Calculated properties

| crystal | symmetry | functional | result |
|---|---|---|---|
| Sr2Ga2Ge3 | Cmcm | r2SCAN | E_hull 132 meV atom⁻¹; cohesion energy 3.41 eV per atom; density of states at the Fermi level 0.34 per eV per atom; unenhanced Sommerfeld coefficient γ 5.53 mJ/(mol K²); density 5.31 g/cm^3 |
| FeAl | Pm-3m | PBEsol+DMFT | γ 11.208 mJ/(mol K²) |
| Au2Al with indium occupying 2 out of 8 aluminum sites | - | r2SCAN | volume change vs. the unreacted elements -3.69 %; formation energy relative to the pure elements -0.263 eV/atom; signed distance to the convex hull of competing phases (negative if stable) 0.023 eV/atom |
| monoclinic Ca4IrAg | C2/c | r2SCAN | E_hull 1 meV atom⁻¹; cohesion energy 3.37 eV per atom; density of states at the Fermi level 0.53 per eV per atom; unenhanced Sommerfeld coefficient γ 7.44 mJ/(mol K²); density 4.40 g/cm^3; E_form (SOC) -0.306 eV per atom |
| tetragonal BNbO4 | I41/amd | PET-OMAD-S (machine-learned potential) | entropy at 298.15 K 68.40 J/(mol K) |
| rhombohedral La2IrTe | R-3m | r²SCAN+rVV10 | E_hull 21 meV atom⁻¹; cohesion energy 5.93 eV per atom; density of states at the Fermi level 0.62 per eV per atom; unenhanced Sommerfeld coefficient γ 5.84 mJ/(mol K²); density 8.30 g/cm^3; E_form (SOC) -1.258 eV per atom |
| tetragonal Zn3CoN | P4/mmm | PBEsol+DMFT | γ 8.995 mJ/(mol K²) |
| monoclinic Au2Ga2Se3S | C2 | r2SCAN | constant-volume heat capacity at 50 K 83.2 J/(mol K); constant-volume heat capacity at 100 K 135.2 J/(mol K); constant-volume heat capacity at 200 K 176.0 J/(mol K); constant-volume heat capacity at 298 K 188.0 J/(mol K); constant-volume heat capacity at 600 K 196.8 J/(mol K); constant-volume heat capacity at 1000 K 198.4 J/(mol K) |